Simulation summary

CaPm30PtN30 (R-3) | r2SCAN meta-GGA | conventional cell volume (hexagonal axes, Z = 3) 3130 Å³
sodium tin bromide Na2SnBr4 (Cmmm, orthorhombic) | r2SCAN+rVV10 | unit cell volume 417.8 Å³ | number of atoms in the cell 14
zirconium oxide Zr3O (R-3c, rhombohedral) | SevenNet-0 (machine-learned potential) | unit cell volume (hexagonal axes) 439.1 Å³ | number of formula units Z 6
ThOTe (P4/nmm) | HSEsol | volume of the unit cell (Z = 2) 125.9 Å³
KTiOSe (Pmm2) | GGA-PBE | cell volume (Z = 1) 97.03 Å³
graftonite-type Mn3(PO4)2 (P21/c) | r2SCAN+U | unit cell volume 626.1 Å³ | number of formula units Z 4
As2In3N (P3m1, trigonal) | GGA-PBEsol | unit cell volume 141.4 Å³ | number of atoms in the cell 6
yttrium platinum phosphide YPtP (P-6m2, hexagonal) | DFT-LDA | unit cell volume (3 atoms) 54.61 Å³ | volume per atom 18.20 Å³